First-principles data

r²SCAN run on La2Cu15Al2 (space group R-3m) finished: clean-limit London penetration depth (r2SCAN, with any spin-orbit correction) = 65 nm, ξ_0 (clean limit, r2SCAN + any SOC correction) = 500 nm, product λ⟨ω²⟩ of EPC constant and mean square phonon frequency in r2SCAN, with any SOC correction = 125 meV², logarithmic moment ω_log of the Eliashberg spectral function at the r2SCAN level, after any spin-orbit correction = 12.2 meV